Simulation summary

According to r2SCAN, Nb$_{2}$AlC MAX phase has a mean linear thermal expansion (1000 K) of 7.8 ppm/K and a mean linear thermal expansion (1300 K) of 8.0 ppm/K.

At the r2SCAN level, TiVN$_{2}$ (P4/mmm) shows a mean linear thermal expansion (1000 K) of 8.3 ppm/K and a mean linear thermal expansion (1300 K) of 8.4 ppm/K.

At the r2SCAN level, lanthanum stannate (Fd$\bar{3}$m) shows a mean linear thermal expansion (100 K) of 3.3 ppm/K, a mean linear thermal expansion (200 K) of 5.8 ppm/K, a mean linear thermal expansion (300 K) of 7.0 ppm/K, a mean linear thermal expansion (400 K) of 7.7 ppm/K, a mean linear thermal expansion (500 K) of 8.0 ppm/K and a mean linear thermal expansion (700 K) of 8.3 ppm/K.

According to r2SCAN, Mg3Mo2Al18 (Fd-3m) has a mean linear thermal expansion (100 K) of 6.5 ppm/K, a mean linear thermal expansion (200 K) of 11.2 ppm/K, a mean linear thermal expansion (300 K) of 12.6 ppm/K, a mean linear thermal expansion (400 K) of 13.3 ppm/K, a mean linear thermal expansion (500 K) of 13.6 ppm/K and a mean linear thermal expansion (700 K) of 13.8 ppm/K.

According to r2SCAN, Zn$_{8}$TeSe$_{7}$ (F$\bar{4}$3m) has a mean linear thermal expansion (1000 K) of 8.9 ppm/K and a mean linear thermal expansion (1300 K) of 8.9 ppm/K.

At the r2SCAN level, CaF2-type cobalt disilicide shows a mean linear thermal expansion (100 K) of 2.8 ppm/K, a mean linear thermal expansion (200 K) of 6.7 ppm/K, a mean linear thermal expansion (300 K) of 8.2 ppm/K, a mean linear thermal expansion (400 K) of 8.9 ppm/K, a mean linear thermal expansion (500 K) of 9.2 ppm/K and a mean linear thermal expansion (700 K) of 9.6 ppm/K. In the lab, CoSi2 (Fm-3m) shows a linear thermal expansion coefficient of 10.14 10⁻⁶/K.

At the r2SCAN level, rhombohedral β-copper(I) thiocyanate shows a mean linear thermal expansion (100 K) of 8.3 ppm/K, a mean linear thermal expansion (200 K) of 12.4 ppm/K, a mean linear thermal expansion (300 K) of 13.6 ppm/K, a mean linear thermal expansion (400 K) of 14.1 ppm/K, a mean linear thermal expansion (500 K) of 14.4 ppm/K and a mean linear thermal expansion (700 K) of 14.6 ppm/K.

According to r2SCAN, FeSi-type ruthenium monosilicide (P2$_{1}$3) has a mean linear thermal expansion (1000 K) of 6.3 ppm/K and a mean linear thermal expansion (1300 K) of 6.4 ppm/K.